compound & space group & functional & magnon bandwidth [meV] \\
\hline
ScMnCuSi$_{2}$ & I$\bar{4}$m2 & DFT-r2SCAN & 157 \\